Calculations on A15 V₃Ir with DFT (PBEsol) yield a lowest zone-center optical phonon frequency (negative if imaginary) of 136.6 cm^-1, a total EPC strength λ of 0.328 and an electron mean free path at 300 K of 5.615 nm.
With DFT (PBE), we obtain for hexagonal tantalum diboride (P = 6 GPa) a lowest zone-center optical phonon frequency (negative if imaginary) of 410.3 cm^-1.